Computed values

Sr3Au2Al7 (R-3m) / DFT-r2SCAN / energy above hull 61 meV/atom / cohesive energy 3.55 eV/atom / states at Fermi level 0.42 per eV per atom / unenhanced Sommerfeld coefficient 11.9 mJ/(mol K²) / density 5.39 g/cm³ / formation energy with spin-orbit coupling -0.445 eV/atom
Ge1 Hf2 Nb3 Si2 V1 (Amm2, #38) / PBEsol+DMFT / electronic heat capacity coefficient γ 15.903 mJ/(mol K²)
antifluorite dipotassium monosulfide (K2S) / r2SCAN+rVV10 / vibrational entropy (50 K) 14.1 J/(mol K) / vibrational entropy (100 K) 44.1 J/(mol K) / vibrational entropy (200 K) 87.9 J/(mol K) / vibrational entropy (298 K) 116.4 J/(mol K) / vibrational entropy (600 K) 167.7 J/(mol K) / vibrational entropy (1000 K) 205.5 J/(mol K)
B1 Pr1 S3 (Pna2₁, #33) / DFT-r2SCAN / isochoric heat capacity (50 K) 26.5 J/(mol K) / isochoric heat capacity (100 K) 58.5 J/(mol K) / isochoric heat capacity (200 K) 88.5 J/(mol K) / isochoric heat capacity (298 K) 102.0 J/(mol K) / isochoric heat capacity (600 K) 117.0 J/(mol K) / isochoric heat capacity (1000 K) 121.5 J/(mol K)
Co1 Fe1 Si1 (Pnma, #62), pressure: 5 GPa / PBEsol+DMFT / electronic heat capacity coefficient γ 16.533 mJ/(mol K²)
As2 In3 N1 (I4̄m2, #119) / DFT-PBEsol / lowest optical phonon at the zone centre (negative if imaginary) 39.33 cm⁻¹ / mean linear thermal expansion coefficient at 300 K 5.285 10⁻⁶/K / mean Grüneisen parameter at 300 K 0.696 / heat capacity at constant pressure at 300 K 138.12 J/(mol K) / entropy at 298.15 K 209.76 J/(mol K)
B2 O6 Sc1 Sr1 (R3̄, #148) / DFT-r2SCAN / energy above hull 101 meV/atom / cohesive energy 6.44 eV/atom / states at Fermi level 0.57 per eV per atom / unenhanced Sommerfeld coefficient 13.5 mJ/(mol K²) / density 3.40 g/cm³
Fe1 Ge1 La2 O6 (P1̄, #2) / r2SCAN+U / isochoric heat capacity (50 K) 37 J/(mol K) / isochoric heat capacity (100 K) 92 J/(mol K) / isochoric heat capacity (200 K) 165 J/(mol K) / isochoric heat capacity (298 K) 201 J/(mol K) / isochoric heat capacity (600 K) 235 J/(mol K) / isochoric heat capacity (1000 K) 244 J/(mol K)
Cu1 La2 Pd3 (Pmm2, #25) / DFT-r2SCAN / energy above hull 50 meV/atom / cohesive energy 4.70 eV/atom / states at Fermi level 0.43 per eV per atom / unenhanced Sommerfeld coefficient 6.06 mJ/(mol K²) / density 8.28 g/cm³
Ni3 Sb2 Te2 (Cm, #8) / DFT-r2SCAN / energy above hull 60 meV/atom / cohesive energy 3.58 eV/atom / states at Fermi level 0.47 per eV per atom / unenhanced Sommerfeld coefficient 7.84 mJ/(mol K²) / density 8.08 g/cm³ / formation energy with spin-orbit coupling -0.202 eV/atom
Au1 N1 Rh1 Sr2 (P4/mmm, #123) / DFT-r2SCAN / energy above hull 0.0 meV/atom / cohesive energy 4.20 eV/atom / states at Fermi level 0.39 per eV per atom / unenhanced Sommerfeld coefficient 4.60 mJ/(mol K²) / density 7.41 g/cm³ / formation energy with spin-orbit coupling -0.741 eV/atom
B6 Ba2 Ca1 O12 (R3̄, #148) / DFT-r2SCAN / vibrational entropy (50 K) 34 J/(mol K) / vibrational entropy (100 K) 109 J/(mol K) / vibrational entropy (200 K) 246 J/(mol K) / vibrational entropy (298 K) 359 J/(mol K) / vibrational entropy (600 K) 620 J/(mol K) / vibrational entropy (1000 K) 853 J/(mol K)
Ca1 Rh3 Sn2 (P6/mmm, #191) / PBEsol+DMFT / electronic heat capacity coefficient γ 7.944 mJ/(mol K²)
Ga12 Ir1 Y4 (Im3̄m, #229) / DFT-r2SCAN / energy above hull 18 meV/atom / cohesive energy 4.05 eV/atom / states at Fermi level 0.27 per eV per atom / unenhanced Sommerfeld coefficient 10.9 mJ/(mol K²) / density 7.33 g/cm³ / formation energy with spin-orbit coupling -0.651 eV/atom
Co1 Ta5 (Cmmm, #65) / PBEsol+DMFT / electronic heat capacity coefficient γ 19.986 mJ/(mol K²)
N4 Sc2 Zn3 (P6₃/mmc, #194) / PET-MAD, harmonic, on a structure that the potential relaxed and DFT didn't / ratio of the lowest phonon gap's upper edge to its lower (1 if there is no gap) by a learned potential 1.03 / zero-point energy by a learned potential 61.4 meV per atom / vibrational entropy at 298 K by a learned potential 183.6 J/(mol K)
Y2AgSn (Fm-3m) / DFT-PBEsol / lowest optical phonon at the zone centre (negative if imaginary) 73.03 cm⁻¹ / mean linear thermal expansion coefficient at 300 K 12.92 10⁻⁶/K / mean Grüneisen parameter at 300 K 1.678 / heat capacity at constant pressure at 300 K 101.72 J/(mol K) / entropy at 298.15 K 184.96 J/(mol K)
Ho1 Mn2 (Fd3̄m, #227) / PBEsol+DMFT / electronic heat capacity coefficient γ 27.375 mJ/(mol K²)
Al1 Hf2 Si3 (Amm2, #38) / DFT-r2SCAN / energy above hull 13 meV/atom / cohesive energy 5.61 eV/atom / states at Fermi level 0.24 per eV per atom / unenhanced Sommerfeld coefficient 3.36 mJ/(mol K²) / density 7.86 g/cm³ / formation energy with spin-orbit coupling -0.561 eV/atom
Al3 Mg1 Sr1 (I4̄m2, #119) / DFT-r2SCAN / energy above hull 0.0 meV/atom / cohesive energy 3.09 eV/atom / states at Fermi level 0.27 per eV per atom / unenhanced Sommerfeld coefficient 3.15 mJ/(mol K²) / density 2.72 g/cm³
Ti4O5 (I4/m), -2% biaxial strain in the (001) plane / PBEsol+DMFT / electronic heat capacity coefficient γ 11.907 mJ/(mol K²)
Mo1 Te6 V2 (C2/m, #12), two-dimensional structure, 1 layer thick / PBEsol+DMFT / electronic heat capacity coefficient γ 7.137 mJ/(mol K²)
MnCr2Se6 (C2/m) / r2SCAN+rVV10 / energy above hull 17 meV/atom / cohesive energy 3.69 eV/atom / states at Fermi level 0.38 per eV per atom / unenhanced Sommerfeld coefficient 8.10 mJ/(mol K²) / density 5.71 g/cm³
amorphous C at 3.464 g/cm³ / r2SCAN+rVV10 (remark: a learned potential made the glass; the glass is under strong stress) / vibrational entropy at 300 K 0.336 k_B per atom / zero-point energy 179 meV/atom
Mg5CuZn (P4/mmm) / DFT-r2SCAN / energy above hull 85 meV/atom / cohesive energy 1.99 eV/atom / states at Fermi level 0.35 per eV per atom / unenhanced Sommerfeld coefficient 5.74 mJ/(mol K²) / density 3.02 g/cm³
ErCr6Ge6 (Amm2) / DFT-r2SCAN / energy above hull 6 meV/atom / states at Fermi level 0.31 per eV per atom / unenhanced Sommerfeld coefficient 9.5 mJ/(mol K²) / density 7.47 g/cm³ / net moment without 4f moments 0.00 μB per formula unit
vanadium(IV) telluride (VTe₂) (R3m, #160), pressure: 0.5 GPa / PBEsol+DMFT / electronic heat capacity coefficient γ 19.200 mJ/(mol K²)
Ba6 Pd3 Rh1 (P2₁/c, #14) / DFT-r2SCAN / energy above hull 52 meV/atom / cohesive energy 3.39 eV/atom / states at Fermi level 0.60 per eV per atom / unenhanced Sommerfeld coefficient 14.2 mJ/(mol K²) / density 5.60 g/cm³
CeMgCu2 (P63/mmc) / DFT-r2SCAN / energy above hull 19 meV/atom / cohesive energy 3.48 eV/atom / states at Fermi level 1.03 per eV per atom / unenhanced Sommerfeld coefficient 9.72 mJ/(mol K²) / density 6.13 g/cm³
La2Co17 (R-3m), double counting: fixed, bands: pbesol, kelvin: 600 / PBEsol+DMFT at 600 K with a fixed double counting / magnetic ions' share of the states at the poorer edge of the gap by DMFT, taken as 0 if there is no gap or a wide band sets it 0.00 % / electronic heat capacity coefficient by DMFT 361 mJ/(mol K²)
Au1 Ca2 N1 (Cmcm, #63) / DFT-r2SCAN / vibrational entropy (50 K) 23.2 J/(mol K) / vibrational entropy (100 K) 51.6 J/(mol K) / vibrational entropy (200 K) 98.8 J/(mol K) / vibrational entropy (298 K) 133.2 J/(mol K) / vibrational entropy (600 K) 199.2 J/(mol K) / vibrational entropy (1000 K) 249.2 J/(mol K)
As3 Ge1 Zn2 (Cc, #9) / DFT-r2SCAN / energy above hull 60 meV/atom / cohesive energy 2.74 eV/atom / states at Fermi level 0.36 per eV per atom / unenhanced Sommerfeld coefficient 5.04 mJ/(mol K²) / density 5.31 g/cm³